Simulation summary

- Pb₂SeTe (R3̄m): PET-OMAD-S (machine-learned potential) conventional cell volume (hexagonal axes, 12 atoms) 370.3 Å³
- Ga5Al2P4As3 (R3m): PET-OMAD-S (machine-learned potential) volume of the conventional unit cell (hexagonal axes) 893.3 Å³, number of formula units Z 3
- AlGaSe₃ (Pmm2): PET-OMAD-S (machine-learned potential) volume of the conventional unit cell (Z = 2) 244.6 Å³, volume per atom 24.46 Å³
- B₂MgS₃Se (Cm): r²SCAN unit cell volume (Z = 2) 255.5 Å³
- BaGeSi (R3m): PBE+D3 unit cell volume (hexagonal axes, Z = 3) 253.7 Å³
- NaH2N (C2): GGA-PBEsol cell volume (8 atoms) 79.73 Å³
- B₂CrMn₅W₂ (P4/mbm): r²SCAN volume of the conventional unit cell (20 atoms) 224.0 Å³
- As₃B₃GaP (P3m1): SCAN unit cell volume 120.8 Å³, number of formula units Z 1
- AgAs₂AuBa₂ (P6̄m2): vdW-DF-C09 cell volume V 161.4 Å³, number of formula units Z 1, volume per atom 26.91 Å³
- antimony sulphoiodide (SbSI) (Pnma): DFT-LDA unit-cell volume (12 atoms) 324.6 Å³
- MoS₆W₂ (P3m1): r²SCAN+rVV10 conventional cell volume 167.9 Å³, number of formula units Z 1, volume per atom 18.66 Å³
- Hf4CrC2N3 (I4mm): OFR2 (remark: not the ground state; doubtful: the cell isn't fully relaxed) unit cell volume 223.4 Å³, number of atoms in the cell 20
- CaScZn₄ (F4̄3m): N12 unit cell volume (24 atoms) 429.2 Å³
- CdCu₂SiTe₄ (Fmm2): GGA-PBEsol cell volume V 875.3 Å³, number of formula units Z 4
- Mg₂PdZn (Cmcm): r²SCAN cell volume V (16 atoms) 272.5 Å³
- CaO₃Zn₂ (Immm): r²SCAN cell volume V 137.7 Å³, number of formula units Z 2
- BiCsMg (P6₃/mmc): r²SCAN+rVV10 volume of the conventional unit cell 254.2 Å³, number of formula units Z 2
- BiIrS (P2₁3): GGA-PBEsol unit cell volume (12 atoms) 231.1 Å³
- hexagonal germanium(II) selenide: r²SCAN+rVV10 unit cell volume (Z = 4) 189.3 Å³
- FeGe₄S₂Te₃ (Cm): SevenNet-l3i5 (machine-learned potential) unit cell volume (20 atoms) 448.8 Å³
- In₄O₈Si (C2/m): r²SCAN conventional cell volume 338.5 Å³, number of formula units Z 2
- Pb₂Pt (I4/mcm): GGA-PBEsol volume of the unit cell (12 atoms) 278.1 Å³
- sodium manganese(III) oxide (NaMnO₂) (P1̄): GGA-PBEsol unit cell volume 42.75 Å³, number of formula units Z 1
- RbY2F7 (Cmmm): HSE unit-cell volume (20 atoms) 348.6 Å³, volume per atom 17.43 Å³
- Na2Li2BaP2 (R-3m): r²SCAN unit-cell volume (hexagonal axes, 21 atoms) 469.8 Å³
- HfMoNiSi₂ (I4̄m2): HSE12 volume of the conventional unit cell (10 atoms) 148.8 Å³, volume per atom 14.88 Å³
- F₁₈Nb₃Ni (P3̄c1): r²SCAN+rVV10 volume of the conventional unit cell 559.7 Å³, number of atoms in the cell 44
- C₆H₁₂N₄O₈Sn (P1̄): rVV10 conventional cell volume 645.8 Å³, number of formula units Z 2
- In₅LaRh (P4/mmm): r²SCAN conventional cell volume (7 atoms) 169.4 Å³
- HfTi₃ (Imm2): r²SCAN unit-cell volume (8 atoms) 149.0 Å³
- titanium(IV) oxide (TiO₂) (Pnma): MACE-MPA-0+D3(BJ) (machine-learned potential) volume of the conventional unit cell (12 atoms) 204.6 Å³, volume per atom 17.05 Å³
- Ge₂Si₃ (R3̄m): GGA-PBE cell volume V (hexagonal axes) 650.0 Å³, number of formula units Z 6, volume per atom 21.67 Å³